| formula | space group | system | measured | method | remark | result |
|---|---|---|---|---|---|---|
| ordered BiSbS$_{0.5}$Te$_{2.5}$ | P2/m, monoclinic | - | - | rVV10 | - | enthalpy of formation -0.20 eV atom⁻¹ |
| intermetallic Ta$_{4}$Rh$_{3}$ | P6/mmm, hexagonal | - | - | optB86b-vdW | - | enthalpy of formation -0.37 eV atom⁻¹ |
| sodium aluminum sulfide NaAlS$_{2}$ | I$\bar{4}$m2, tetragonal | - | - | GGA-PBEsol | - | softest optical mode frequency at q = 0 (negative if unstable) 92.62 cm^-1; average high-frequency dielectric constant 4.620; directionally averaged long-wavelength refractive index 2.149; optical birefringence (extraordinary minus ordinary) -0.075 |
| bismuth vanadium oxide BiVO$_{4}$ | Pnna, orthorhombic | - | BiVO4 (C2/c): bulk modulus = 150 GPa | r²SCAN | - | slope of E$_{g}$ versus pressure -34.2 meV/GPa; calculated dE_g/d ln V 2.39 eV; calculated rate of change of the minimum vertical gap with the natural logarithm of volume 2.65 eV; B 69.9 GPa |
| Sr$_{2}$ZnSbP | Cmc2$_{1}$, orthorhombic | - | - | r²SCAN+rVV10 and r²SCAN | - | elastic stiffness constant C$_{11}$ 114 GPa; elastic stiffness constant C$_{12}$ 27.9 GPa; elastic stiffness constant C$_{13}$ 17.8 GPa; elastic stiffness constant C$_{22}$ 79.1 GPa; elastic stiffness constant C$_{23}$ 19.4 GPa; elastic stiffness constant C$_{33}$ 69.8 GPa |
| thallium chromium sulfide Tl$_{3}$CrS$_{3}$ | P2$_{1}$/m, monoclinic | - | - | r²SCAN+rVV10 | - | elastic stiffness constant C$_{11}$ 56.7 GPa; elastic stiffness constant C$_{12}$ 31.5 GPa; elastic stiffness constant C$_{13}$ 9.5 GPa; elastic stiffness constant C$_{22}$ 83.1 GPa; elastic stiffness constant C$_{23}$ 9.0 GPa; elastic stiffness constant C$_{33}$ 73.6 GPa |
| largely disordered Al$_{3}$Cd/amorphous ZrO$_{2}$ gate stack, with 4.5 O/nm² at the interface | - | - | - | r²SCAN with HSE06 band edges | a learned potential made the glass; doubtful | hole injection barrier 4.373 eV |
| lithium yttrium cadmium chloride LiYCdCl$_{6}$ | P$\bar{3}$1c, trigonal | - | - | r²SCAN+rVV10 | - | m$_{e}$* 0.96 m_e |
| C$_{16}$H$_{10}$CdN$_{4}$O$_{4}$S$_{2}$ | P$\bar{1}$, triclinic | - | - | r²SCAN+rVV10 shifted to the HSE06 gap | - | RI at 589 nm (vibration direction 52° from a) 1.65; RI at 589 nm (vibration direction 48° from a) 1.99; n(589 nm) at 41° from c 2.30 |
| Li$_{4}$Mn$_{3}$Cr(PO$_{4}$)$_{4}$ | Pm, monoclinic | - | - | r²SCAN+U shifted to the HSE06 gap | - | direct absorption onset at α = 1 μm⁻¹ 3.73 eV; calculated onset energy in excess of the band gap E$_{g}$ 0.00 eV; direct absorption onset at α = 10 μm⁻¹ 7.78 eV; direct-transition absorption coefficient α(589 nm) 0.00 per μm; ideal solar cell efficiency for a 0.5 μm thick absorber with direct absorption only 0.3 % |
| Ge$_{3}$Sn$_{8}$C | P3m1, trigonal | - | - | MACE-MPA-0 (machine-learned potential) | without LO-TO splitting | top zone-centre optical mode 462 cm^-1 |
| δ-GaSe | P63mc | at 300 K | - | r²SCAN+rVV10 | - | median v$_{g}$ (heat carriers, lowest-κ direction) 1.2 km/s; τ$_{median}$ of heat carriers along the axis of smallest κ 92 ps |
| β-Al0.25In0.5Ga1.25O3/β-Al0.25In0.25Ga1.5O3 on β-Al0.25In0.5Ga1.25O3(010) | - | - | - | a dielectric-dependent hybrid + SOC | this method failed a lab check: barrier for holes | VBO (β-Al$_{0.25}$In$_{0.5}$Ga$_{1.25}$O$_{3}$ relative to β-Al$_{0.25}$In$_{0.25}$Ga$_{1.5}$O$_{3}$) 0.077 eV |
| CdGaSbS | R3m, rhombohedral | - | - | r²SCAN + SOC | The undoped crystal's own electrons and holes change the coefficient by 10 μV/K or more up to 10¹⁸ per cm³ at 600 K and up to 10¹⁹ at 900 K, and the second set's often at heavier doping and lower temperature too. Those values hang on the gap, and on giving electrons and holes the same relaxation time. r2SCAN usually makes a gap too narrow. HSE06 gives these bands a gap of 0.68 eV | intrinsic a-axis conductivity normalised by the relaxation time τ at room temperature 0.00077 ×10¹⁸ per Ω m s; intrinsic a-axis conductivity normalised by the relaxation time τ at 600 K 0.067 ×10¹⁸ per Ω m s; intrinsic a-axis conductivity normalised by the relaxation time τ at 900 K 0.38 ×10¹⁸ per Ω m s; ratio of c-axis electrical conductivity to relaxation time at room temperature without doping 0.00046 ×10¹⁸ per Ω m s; ratio of c-axis electrical conductivity to relaxation time at 600 K without doping 0.047 ×10¹⁸ per Ω m s; ratio of c-axis electrical conductivity to relaxation time at 900 K without doping 0.29 ×10¹⁸ per Ω m s |
| AuCu/AlN(0001) | - | - | - | r²SCAN | - | interfacial energy 1.81 J/m^2 |
| CuPt-ordered GaAlAs2 | R3m | Mg on Ga's site, in the growth that favours it most | - | r²SCAN with HSE06 band edges | - | defect formation energy E^f for a mid-gap Fermi level 0.41 eV |